Simulation summary

With r²SCAN with HSE06's shift, we obtain for a-Hf₀.₅₂Y₀.₄₈O₁.₇₆ (remark: a learned potential made the glass) a calculated Tauc band gap of 5.538 eV and a n at 633 nm of 2.048.
With r²SCAN with HSE06's shift, we obtain for a-B₀.₆₄Al₀.₂Mg₀.₁₆O₁.₄₂ (remark: a learned potential made the glass) a calculated Tauc band gap of 7.079 eV and a n at 633 nm of 1.525.
Calculations on a-Ti₀.₃₄La₀.₀₈Te₀.₅₈O₁.₉₆ with r²SCAN with HSE06's shift (remark: a learned potential made the glass) yield a calculated Tauc band gap of 3.616 eV and a n at 633 nm of 2.208.
Calculations on a-Sn₀.₆₃Al₀.₃₇O₁.₈₁₅ with r²SCAN with HSE06's shift (remark: a learned potential made the glass) yield a calculated Tauc band gap of 2.858 eV and a n at 633 nm of 1.940.
With r²SCAN with HSE06's shift, we obtain for a-Ta₀.₇₉Ti₀.₂₁O₂.₃₉₅ (remark: a learned potential made the glass) a calculated Tauc band gap of 4.441 eV and a n at 633 nm of 2.134.
With r²SCAN with HSE06's shift, we obtain for amorphous Hf57Si26Al17 oxide (remark: a learned potential made the glass) a calculated Tauc band gap of 5.706 eV and a n at 633 nm of 1.875.
With r²SCAN with HSE06's shift, we obtain for a-SiAlOxNy (Si:Al = 63:37, O:N = 70:30) (remark: a learned potential made the glass) a calculated Tauc band gap of 5.525 eV and a n at 633 nm of 1.707.
With r²SCAN with HSE06's shift, we obtain for amorphous As50Te40Se10 (remark: a learned potential made the glass; this method failed a lab check: Tauc gap, between like materials) a calculated Tauc band gap of 0.801 eV.
With r²SCAN with HSE06's shift, we obtain for a-In₀.₆₅Sn₀.₁₅Zn₀.₁₄Si₀.₀₆O₁.₅₃₅ (remark: a learned potential made the glass) a calculated Tauc band gap of 2.223 eV and a n at 633 nm of 2.069.
Calculations on a-Si₀.₄₈Te₀.₂₃Se₀.₂₉ with r²SCAN with HSE06's shift (remark: a learned potential made the glass; this method failed a lab check: Tauc gap, between like materials) yield a calculated Tauc band gap of 1.66 eV.
Calculations on a-Ge₀.₁₇Te₀.₁₉Se₀.₆₄ with r²SCAN with HSE06's shift (remark: a learned potential made the glass; this method failed a lab check: Tauc gap, between like materials) yield a calculated Tauc band gap of 1.250 eV.
Calculations on a-Ge₀.₃₆Te₀.₂₈Se₀.₃₆ with r²SCAN with HSE06's shift (remark: a learned potential made the glass; this method failed a lab check: Tauc gap, between like materials) yield a calculated Tauc band gap of 0.887 eV.
Calculations on a-Sb₀.₄₈Te₀.₃₅Se₀.₁₇ with r²SCAN with HSE06's shift (remark: a learned potential made the glass; this method failed a lab check: Tauc gap, between like materials) yield a calculated Tauc band gap of 0.589 eV.
With r²SCAN with HSE06's shift, we obtain for amorphous As16Sn13Se71 (remark: a learned potential made the glass; this method failed a lab check: Tauc gap, between like materials) a calculated Tauc band gap of 1.327 eV.
Calculations on a-As₀.₄₁Te₀.₂₆Se₀.₂S₀.₁₃ with r²SCAN with HSE06's shift (remark: a learned potential made the glass; this method failed a lab check: Tauc gap, between like materials) yield a calculated Tauc band gap of 0.992 eV.
With r²SCAN with HSE06's shift, we obtain for a-Ge₀.₁₆Si₀.₄₄Te₀.₁₄Se₀.₂₆ (remark: a learned potential made the glass; this method failed a lab check: Tauc gap, between like materials) a calculated Tauc band gap of 0.951 eV.
Calculations on a-Si₀.₅₉Ca₀.₄₁O₁.₅₉ with r²SCAN with HSE06's shift (remark: a learned potential made the glass) yield a calculated Tauc band gap of 6.457 eV and a n at 633 nm of 1.606.
Calculations on a-B₀.₆₉P₀.₂₃Sr₀.₀₈O₁.₆₉ with r²SCAN with HSE06's shift (remark: a learned potential made the glass) yield a calculated Tauc band gap of 7.585 eV and a n at 633 nm of 1.529.
Calculations on a-La₀.₅₄Si₀.₂₈Ta₀.₁₈O₁.₈₂ with r²SCAN with HSE06's shift (remark: a learned potential made the glass) yield a calculated Tauc band gap of 5.478 eV and a n at 633 nm of 1.931.
Calculations on a-As₀.₄₂Se₀.₅₈ with r²SCAN with HSE06's shift (remark: a learned potential made the glass; this method failed a lab check: Tauc gap, between like materials) yield a calculated Tauc band gap of 1.601 eV.
With r²SCAN with HSE06's shift, we obtain for a-Al₀.₆₉Li₀.₃₁O₁.₁₉ (remark: a learned potential made the glass) a calculated Tauc band gap of 5.535 eV and a n at 633 nm of 1.635.
With r²SCAN with HSE06's shift, we obtain for a-AlYSiOxNy (Al:Y:Si = 45:37:18, O:N = 69:31) (remark: a learned potential made the glass) a calculated Tauc band gap of 4.386 eV and a n at 633 nm of 1.932.
With r²SCAN with HSE06's shift, we obtain for amorphous Ge39S61 (remark: a learned potential made the glass; this method failed a lab check: Tauc gap, between like materials) a calculated Tauc band gap of 2.106 eV.
Calculations on a-Sb₀.₄₅Se₀.₅₅ with r²SCAN with HSE06's shift (remark: a learned potential made the glass; this method failed a lab check: Tauc gap, between like materials) yield a calculated Tauc band gap of 1.121 eV.
With r²SCAN with HSE06's shift, we obtain for a-Si₀.₈₄Sr₀.₁₆O₁.₈₄ (remark: a learned potential made the glass) a calculated Tauc band gap of 6.630 eV and a n at 633 nm of 1.533.
With r²SCAN with HSE06's shift, we obtain for amorphous Sn52Si21W20Ga7 oxide (remark: a learned potential made the glass) a calculated Tauc band gap of 3.721 eV and a n at 633 nm of 1.889.
Calculations on a-Ti₀.₇₉Ta₀.₂₁O₂.₁₀₅ with r²SCAN with HSE06's shift (remark: a learned potential made the glass) yield a calculated Tauc band gap of 4.042 eV and a n at 633 nm of 2.392.
With r²SCAN with HSE06's shift, we obtain for a-Hf₀.₇₅Al₀.₂₅O₁.₈₇₅ (remark: a learned potential made the glass) a calculated Tauc band gap of 5.508 eV and a n at 633 nm of 1.996.
With r²SCAN with HSE06's shift, we obtain for amorphous Si85Ti15 oxide (remark: a learned potential made the glass) a calculated Tauc band gap of 5.375 eV and a n at 633 nm of 1.552.
Calculations on a-Zr₀.₆₉Nb₀.₁₉La₀.₁₂O₂.₀₃₅ with r²SCAN with HSE06's shift (remark: a learned potential made the glass) yield a calculated Tauc band gap of 4.625 eV and a n at 633 nm of 2.184.
With r²SCAN with HSE06's shift, we obtain for a-Ta₀.₅₄Zr₀.₂₅Al₀.₂₁O₂.₁₆₅ (remark: a learned potential made the glass) a calculated Tauc band gap of 4.835 eV and a n at 633 nm of 2.045.
Calculations on a-AlCaSiOxNy (Al:Ca:Si = 66:20:14, O:N = 83:17) with r²SCAN with HSE06's shift (remark: a learned potential made the glass) yield a calculated Tauc band gap of 5.030 eV and a n at 633 nm of 1.734.